{"compound": "zirconium tin oxide ZrSnO₄", "space_group": "I4₁md", "method": "r2SCAN meta-GGA", "cell volume [Å³]": 301.4, "number of atoms in the cell": 24}
{"compound": "ErNi₄Hg intermetallic", "space_group": "F4̄3m", "method": "DFT (PBE)", "cell volume (24 atoms) [Å³]": 345.1, "volume per atom [Å³]": 14.38}
{"compound": "Ge₃P₈Sn₃", "space_group": "R3", "method": "SevenNet-l3i5 (machine-learned potential)", "cell volume (hexagonal axes) [Å³]": 928.6, "number of formula units Z": 3}
{"compound": "magnesium cobalt scandium oxide Mg₃Co₂Sc₂O₈", "space_group": "C2/m", "method": "HSE06 hybrid DFT", "cell volume (30 atoms) [Å³]": 312.9}
{"compound": "rutile hafnia", "space_group": "P4₂/mnm", "method": "DFT (PBE)", "cell volume (Z = 2) [Å³]": 77.32}
{"compound": "BaCa₃Pd intermetallic", "space_group": "I4mm", "method": "r2SCAN+D3(BJ)-ATM", "cell volume [Å³]": 389.7, "number of formula units Z": 2}
{"compound": "Zr2Rh4Ga3", "space_group": "C2/m", "method": "r2SCAN meta-GGA", "cell volume (18 atoms) [Å³]": 280.3}
{"compound": "IrInBi intermetallic", "space_group": "F4̄3m", "method": "DFT-LDA", "cell volume (12 atoms) [Å³]": 268.3}
{"compound": "Ge₃PbSi₂", "space_group": "P3m1", "method": "DFT (PBE)", "cell volume (6 atoms) [Å³]": 152.5}
{"compound": "FePt₂ intermetallic", "space_group": "I4₁/amd", "method": "MEAM (force field)", "cell volume (24 atoms) [Å³]": 334.9}
{"compound": "IrNi₃Cu₂Al₄ intermetallic", "space_group": "P3m1", "method": "AM05", "cell volume [Å³]": 135.2, "number of atoms in the cell": 10, "volume per atom [Å³]": 13.52}
{"compound": "RuPd3", "space_group": "Pm-3m", "method": "TM", "cell volume [Å³]": 57.53, "number of atoms in the cell": 4}
{"compound": "CsCl-type CoTi", "method": "SevenNet-l3i5 (machine-learned potential)", "cell volume [Å³]": 26.40, "number of atoms in the cell": 2}
{"compound": "C14 Laves phase ScTc₂", "space_group": "P6₃/mmc", "method": "PET-OMAD-S (machine-learned potential)", "cell volume (12 atoms) [Å³]": 197.0}
{"compound": "Cd2Hg2ZnSe5", "space_group": "I-4m2", "method": "Stillinger-Weber (force field)", "cell volume [Å³]": 536.0, "number of atoms in the cell": 20}
{"compound": "vanadium beryllium aluminum silicide V₂BeAl₄Si", "space_group": "Pmm2", "method": "DFT (PBE)", "cell volume (Z = 1) [Å³]": 108.2, "volume per atom [Å³]": 13.53}